| formula | space group | method | result |
|---|---|---|---|
| Ba4AsSBr2 | P2/m | r2SCAN+rVV10 | Vzz(As) 2.57 ×10²¹ V/m²; asymmetry parameter of the electric field gradient at As 0.60; absolute value of the nuclear quadrupole coupling constant of arsenic 19.3 MHz; highest ν_NQR(As) 10.2 MHz; Vzz(S) -1.04 ×10²¹ V/m²; asymmetry parameter of the electric field gradient at S 0.88 |
| PbRuF7 | P-1 | r2SCAN+rVV10 | Vzz(Pb) -24.2 ×10²¹ V/m²; asymmetry parameter of the electric field gradient at Pb 0.98; Vzz(Ru) 1.26 ×10²¹ V/m²; asymmetry parameter of the electric field gradient at Ru 0.14; absolute value of the nuclear quadrupole coupling constant of ruthenium 14.0 MHz; highest ν_NQR(Ru) 4.18 MHz |
| La2YPdPt2Sn3 | Amm2, no. 38 | r2SCAN meta-GGA | Vzz(La) 4.63 ×10²¹ V/m²; asymmetry parameter of the electric field gradient at La 0.72; absolute value of the nuclear quadrupole coupling constant of lanthanum 23.1 MHz; highest ν_NQR(La) 4.67 MHz; Vzz(Y) 3.11 ×10²¹ V/m²; asymmetry parameter of the electric field gradient at Y 0.11 |
| ScPd2InGa2 | P-3m1, no. 164 | r2SCAN meta-GGA | Vzz(Sc) -0.65 ×10²¹ V/m²; asymmetry parameter of the electric field gradient at Sc 0.00; absolute value of the nuclear quadrupole coupling constant of scandium 3.48 MHz; highest ν_NQR(Sc) 0.746 MHz; Vzz(Pd) 6.24 ×10²¹ V/m²; asymmetry parameter of the electric field gradient at Pd 0.00 |
| HfZr6Zn | Pm-3, no. 200 | r2SCAN meta-GGA | Vzz(Hf) 0.00 ×10²¹ V/m²; Vzz(Zr) 14.4 ×10²¹ V/m²; asymmetry parameter of the electric field gradient at Zr 0.13; absolute value of the nuclear quadrupole coupling constant of zirconium 61.4 MHz; highest ν_NQR(Zr) 18.4 MHz; Vzz(Zn) 0.00 ×10²¹ V/m² |
| SnSbBS4 | P21, no. 4 | r2SCAN+rVV10 | Vzz(Sn) -12.1 ×10²¹ V/m²; asymmetry parameter of the electric field gradient at Sn 0.30; Vzz(Sb) -22.1 ×10²¹ V/m²; asymmetry parameter of the electric field gradient at Sb 0.18; absolute value of the nuclear quadrupole coupling constant of antimony 290 MHz; highest ν_NQR(Sb) 86.4 MHz |
| BaSbO(BO3) | Pnma, no. 62 | r2SCAN meta-GGA | Vzz(Ba) 4.74 ×10²¹ V/m²; asymmetry parameter of the electric field gradient at Ba 0.08; absolute value of the nuclear quadrupole coupling constant of barium 27.0 MHz; highest ν_NQR(Ba) 13.5 MHz; Vzz(Sb) -48.9 ×10²¹ V/m²; asymmetry parameter of the electric field gradient at Sb 0.35 |
| Ca2Ni3Sn | R-3m, no. 166 | r2SCAN meta-GGA | Vzz(Ca) 0.48 ×10²¹ V/m²; asymmetry parameter of the electric field gradient at Ca 0.00; absolute value of the nuclear quadrupole coupling constant of calcium 0.477 MHz; highest ν_NQR(Ca) 0.102 MHz; Vzz(Ni) 1.45 ×10²¹ V/m²; asymmetry parameter of the electric field gradient at Ni 0.98 |
| Y3Mg3CuZnGa | P-6, no. 174 | r2SCAN meta-GGA | Vzz(Cu) 0.29 ×10²¹ V/m²; asymmetry parameter of the electric field gradient at Cu 0.00; absolute value of the nuclear quadrupole coupling constant of copper 1.54 MHz; highest ν_NQR(Cu) 0.768 MHz; Vzz(Zn) -1.29 ×10²¹ V/m²; asymmetry parameter of the electric field gradient at Zn 0.00 |
| WFeSi | Pnma, no. 62 | r2SCAN meta-GGA | Vzz(W) -6.77 ×10²¹ V/m²; asymmetry parameter of the electric field gradient at W 0.32; Vzz(Fe) 0.94 ×10²¹ V/m²; asymmetry parameter of the electric field gradient at Fe 0.87; Vzz(Si) 0.67 ×10²¹ V/m²; asymmetry parameter of the electric field gradient at Si 0.35 |
| Fr2KPuBr6 | Fm-3m | r2SCAN+U | Vzz(Fr) 0.035 ×10²¹ V/m²; asymmetry parameter of the electric field gradient at Fr 0.00; Vzz(K) -0.116 ×10²¹ V/m²; asymmetry parameter of the electric field gradient at K 0.00; absolute value of the nuclear quadrupole coupling constant of potassium 0.169 MHz; highest ν_NQR(K) 0.085 MHz |
| Zr6PdZn5 | Immm, no. 71 | r2SCAN meta-GGA | Vzz(Pd) -0.70 ×10²¹ V/m²; asymmetry parameter of the electric field gradient at Pd 0.70; absolute value of the nuclear quadrupole coupling constant of palladium 11.2 MHz; highest ν_NQR(Pd) 3.12 MHz |
| H2Te2O3F4 | Fdd2 | r2SCAN+rVV10 | Vzz(H) 3.23 ×10²¹ V/m²; asymmetry parameter of the electric field gradient at H 0.13; absolute value of the nuclear quadrupole coupling constant of hydrogen 0.223 MHz; highest ν_NQR(H) 0.174 MHz; Vzz(Te) -50.1 ×10²¹ V/m²; asymmetry parameter of the electric field gradient at Te 0.48 |
| SrLa2Ir | R-3m | r2SCAN meta-GGA | Vzz(Sr) -1.00 ×10²¹ V/m²; asymmetry parameter of the electric field gradient at Sr 0.00; absolute value of the nuclear quadrupole coupling constant of strontium 7.34 MHz; highest ν_NQR(Sr) 1.22 MHz; Vzz(La) 1.68 ×10²¹ V/m²; asymmetry parameter of the electric field gradient at La 0.00 |
| MoCo8 | I4/mmm, no. 139 | r2SCAN meta-GGA | Vzz(Mo) -4.28 ×10²¹ V/m²; asymmetry parameter of the electric field gradient at Mo 0.00; absolute value of the nuclear quadrupole coupling constant of molybdenum 2.28 MHz; highest ν_NQR(Mo) 0.684 MHz |
| Y3MgRuIr2Zn2 | Amm2, no. 38 | r2SCAN meta-GGA | Vzz(Mg) -0.98 ×10²¹ V/m²; asymmetry parameter of the electric field gradient at Mg 0.29; absolute value of the nuclear quadrupole coupling constant of magnesium 4.70 MHz; highest ν_NQR(Mg) 1.39 MHz; Vzz(Ru) -4.24 ×10²¹ V/m² |
| Y2Ir4Ge3Si | P-4m2, no. 115 | r2SCAN meta-GGA | Vzz(Y) 2.43 ×10²¹ V/m²; asymmetry parameter of the electric field gradient at Y 0.25; asymmetry parameter of the electric field gradient at Si 0.00 |
| Ba2RhC2 | P-3m1, no. 164 | r2SCAN meta-GGA | Vzz(Ba) 13.0 ×10²¹ V/m²; asymmetry parameter of the electric field gradient at Ba 0.00; absolute value of the nuclear quadrupole coupling constant of barium 74.0 MHz; highest ν_NQR(Ba) 37.0 MHz; Vzz(Rh) -24.6 ×10²¹ V/m²; asymmetry parameter of the electric field gradient at Rh 0.00 |
| CaYPt2Ga4 | Amm2, no. 38 | r2SCAN meta-GGA | Vzz(Ca) -2.45 ×10²¹ V/m²; asymmetry parameter of the electric field gradient at Ca 0.98; absolute value of the nuclear quadrupole coupling constant of calcium 2.42 MHz; highest ν_NQR(Ca) 0.465 MHz; Vzz(Y) 7.06 ×10²¹ V/m²; asymmetry parameter of the electric field gradient at Y 0.95 |
| LuUCu4Si4 | P4/mmm, no. 123 | r2SCAN meta-GGA | Vzz(Lu) 0.42 ×10²¹ V/m²; asymmetry parameter of the electric field gradient at Lu 0.00; absolute value of the nuclear quadrupole coupling constant of lutetium 35.2 MHz; highest ν_NQR(Lu) 7.55 MHz; Vzz(Cu) -1.37 ×10²¹ V/m²; asymmetry parameter of the electric field gradient at Cu 0.78 |
| Nb4FeGe | P4/mcc, no. 124 | r2SCAN meta-GGA | Vzz(Ge) 11.0 ×10²¹ V/m²; asymmetry parameter of the electric field gradient at Ge 0.01; absolute value of the nuclear quadrupole coupling constant of germanium 52.3 MHz; highest ν_NQR(Ge) 8.71 MHz |
| NaAg2SnF8 | P2/m | r2SCAN+rVV10 | Vzz(Sn) 8.35 ×10²¹ V/m²; asymmetry parameter of the electric field gradient at Sn 0.67 |
| Na2AcScTe4 | P2/m, no. 10 | r2SCAN+rVV10 | Vzz(Sc) -0.64 ×10²¹ V/m²; asymmetry parameter of the electric field gradient at Sc 0.89; absolute value of the nuclear quadrupole coupling constant of scandium 3.43 MHz; highest ν_NQR(Sc) 0.673 MHz; Vzz(Ac) -6.85 ×10²¹ V/m²; asymmetry parameter of the electric field gradient at Ac 0.64 |
| Zr5CoSn3 | P63/mcm, no. 193 | r2SCAN meta-GGA | Vzz(Co) -2.91 ×10²¹ V/m²; asymmetry parameter of the electric field gradient at Co 0.00; absolute value of the nuclear quadrupole coupling constant of cobalt 29.5 MHz; highest ν_NQR(Co) 6.33 MHz; Vzz(Sn) -11.4 ×10²¹ V/m²; asymmetry parameter of the electric field gradient at Sn 0.77 |